1. monoclinic Sc2AlGaN4 in C2/m, #12: r²SCAN lowest Γ-point phonon frequency excluding acoustic modes (imaginary reported as negative) 148.2 cm⁻¹, direction-averaged optical dielectric constant 7.547, direction-averaged n(0) 2.747
2. rhombohedral Ga2Al5P4As3 in R3m, #160: HSE (remark: doubtful: it includes the strain energy of another functional's geometry) E_form -0.63 eV/atom
3. rhombohedral Ca2Au3Sn2 in R-3m, #166, Mössbauer hyperfine parameters of 119Sn: r²SCAN average Mössbauer isomer shift (IS) referenced to CaSnO3 or SnO2 1.96 mm/s
4. triclinic Y3Fe2Al4 in P-1, #2: r²SCAN Fermi-level density of states 0.63 per eV per atom
5. monoclinic Mo6Ni3IrN2 in P21, #4: r²SCAN mean atomic volume 12.3 Å3/atom
6. orthorhombic ZnGaAlO4 in Imma, #74, 300 K: r²SCAN a-axis κ_ph within one 100 nm crystallite 12 W/mK, b-axis κ_ph within one 100 nm crystallite 11 W/mK, c-axis lattice thermal conductivity of a single 100 nm grain 9.5 W/mK
7. tetragonal Ba3Ga2O6 in I4/mmm, #139: r²SCAN bulk modulus B_0 107 GPa
8. tetragonal MgInGa6 in P4/mmm, #123: r²SCAN EFG tensor eigenvalue V_zz for Mg -0.21 ×10²¹ V/m², (V_xx − V_yy)/V_zz at the Mg site 0.00, unsigned quadrupole coupling constant (QCC) of Mg 1.01 MHz, highest NQR transition frequency for Mg 0.302 MHz, EFG tensor eigenvalue V_zz for In 2.12 ×10²¹ V/m², (V_xx − V_yy)/V_zz at the In site 0.00
9. orthorhombic Cd3ZnO4 in Cmmm, #65: r2SCAN+SOC (remark: The undoped crystal's own electrons and holes change the coefficient by 10 μV/K or more up to 10¹⁹ per cm³ at 300 K, up to 10²⁰ at 600 K and up to 10²⁰ at 900 K, and the second set's often at heavier doping and lower temperature too. Those values, of which some even have their sign reversed, hang on the gap, and on giving electrons and holes the same relaxation time. r2SCAN usually makes a gap too narrow. HSE06 gives these bands a gap of 0.92 eV) n_i at room temperature 1.4e+18 cm^-3, n_i at 600 K 1.1e+19 cm^-3, n_i at 900 K 2.9e+19 cm^-3
10. Sc3RuPd2 in P4/mmm: r²SCAN interband imaginary permittivity ε″ at 0.5 eV 54, interband imaginary permittivity ε″ at 0.75 eV 35, interband imaginary permittivity ε″ at 1 eV 25, interband imaginary permittivity ε″ at 1.25 eV 22, interband imaginary permittivity ε″ at 1.5 eV 14, interband imaginary permittivity ε″ at 2 eV 11
11. rhombohedral ZnIrF6 in R-3, #148: r²SCAN magnetic moment per atom 0.12 Bohr magnetons per atom
12. ZrTaGa in P4/nmm: r²SCAN unscreened Drude plasma frequency ħω_p 4.60 eV, minimum Drude plasma frequency over polarization directions 3.07 eV, lowest volume plasmon energy E_p 17.29 eV, −Re(ε)/Im(ε) at a wavelength of 633 nm 0.05, solar energy absorption of an opaque layer 44 %, T_vis of a 10 nm film 29 %
13. CrVO4-type titanium(III) phosphate: r2SCAN+U and HSE06 strongest IR peak position 939 cm⁻¹, intensity of the strongest IR band 1354 km/mol, total integrated IR intensity 6168 km/mol, highest infrared-active longitudinal optical mode frequency 1205 cm⁻¹
14. HfZrTi2Se8, isolated sheet, -0.5% in-plane uniaxial strain perpendicular to the shortest lattice vector: HSE valence band maximum below the vacuum level 5.75 eV
15. tetragonal BaAu2P in I-4m2, #119: r2SCAN+rVV10 (remark: metallic, and in good metals electrons carry most of the heat) B/G ratio 2.36, longitudinal acoustic velocity 3.51 km s⁻¹, shear wave velocity 1.83 km s⁻¹, average sound velocity 2.05 km s⁻¹, Debye characteristic temperature 210 K, minimum lattice thermal conductivity 0.48 W/mK
16. monoclinic Pd5AuAgIn5 in Cm, #8, biaxial ε_∥ = -1%, (100) plane: WC near-Fermi-level density of states (DOS, window half-width ≈ 0.4 eV) 0.373 states/eV per atom
17. monoclinic Na3Fe(BO3)(PO4) in P21/m, #11: r2SCAN+U EFG tensor eigenvalue V_zz for P 0.45 ×10²¹ V/m², (V_xx − V_yy)/V_zz at the P site 0.99
18. MgPdP in P-62m: r²SCAN σ_abs/V for a small spherical nanoparticle in water at λ = 400–700 nm 13 μm²/μm³, σ_abs/V for a small spherical nanoparticle in water at λ = 700–1350 nm 15 μm²/μm³
19. orthorhombic Ru2ZnB in Cmcm, #63: r²SCAN real relative permittivity (n² − k²) at 633 nm 7.3, imaginary relative permittivity (2nk) at 633 nm 22
20. triclinic Ag6Mo10O33 in P-1, #2, N_{O}, 2i site at (0.19, 0.18, 0.52), in equilibrium with the host's decomposition products: r2SCAN with HSE06 band edges E_form at the VBM (q = +1) 4.54 eV, E_form at the VBM (q = -1) 5.28 eV
21. foordite tin niobate, In_{Sn}: r2SCAN with HSE06 band edges charge-state transition level (+/0) referenced to the VBM 0.99 eV, donor ionization energy (+/0) 1.51 eV, acceptor ionization energy (0/-) 1.34 eV, charge-state transition level (0/-) under the CBM 1.16 eV
22. monoclinic NaSrBiSe3 in P21/m, #11: r2SCAN+SOC r²SCAN energy gap with spin-orbit interaction 1.40 eV
23. HfTaC in Pnma: r²SCAN unscreened Drude plasma frequency ħω_p 3.85 eV, minimum Drude plasma frequency over polarization directions 2.91 eV, lowest volume plasmon energy E_p 21.36 eV, solar energy absorption of an opaque layer 49 %, T_vis of a 10 nm film 27 %, spectral width of the hyperbolic regime 0.00 eV
24. trigonal PbRhTeO6 in P-31c, #163: r²SCAN B/G ratio 2.11, longitudinal acoustic velocity 4.72 km s⁻¹, shear wave velocity 2.55 km s⁻¹, average sound velocity 2.84 km s⁻¹, Debye characteristic temperature 350 K, minimum lattice thermal conductivity 0.94 W/mK
25. monoclinic Ca2BiRhO6 in P21/c, #14: HSE calculated electronic band gap 1.47 eV
26. cubic VGe in P213, #198: r²SCAN EFG tensor eigenvalue V_zz for V 0.36 ×10²¹ V/m², (V_xx − V_yy)/V_zz at the V site 0.00, unsigned quadrupole coupling constant (QCC) of V 0.449 MHz, highest NQR transition frequency for V 0.096 MHz, EFG tensor eigenvalue V_zz for Ge -8.48 ×10²¹ V/m², (V_xx − V_yy)/V_zz at the Ge site 0.00
27. Cu2ZnCdV2O8 in C2/m, +4.5% biaxial strain in the (001) plane: GGA-PBEsol mean atomic volume 12.0 Å3/atom
28. tetragonal Ag6SiO4(SeO4) in I41/amd, #141: r²SCAN Fermi-level density of states 0.018 per eV per atom
29. Na5InBr6 in C2/m: r2SCAN+rVV10 mean atomic volume 27.5 Å3/atom
30. rhombohedral PdCr6S8 in R-3, #148: r²SCAN C15 -0.5 GPa
31. orthorhombic RaPbSi2O6 in Cmcm, #63, 300 K: r²SCAN median v_g of heat-carrying phonons along the κ_max direction 2.0 km s⁻¹
32. non-crystalline Ge47Se17Te36: r2SCAN+rVV10 (remark: a learned potential made the glass) mass density (ρ) 5.235 g/cm3, elastic modulus 27.287 GPa, average atomic coordination 2.953, mean bond distance 2.634 Å, formation energy 0.001 eV/atom